Computed values

We ran r2SCAN+U, by a search for non-collinear orders on SrCu3O4 (Pm-3n, #223) and found that its total magnetization from a noncollinear calculation is 0.00 μB per formula unit.